Crystal  Space group  Theory  DOS at the Fermi level [per eV per atom]
Ca3ZrTa3N8  R-3m  DFT-r2SCAN  0.15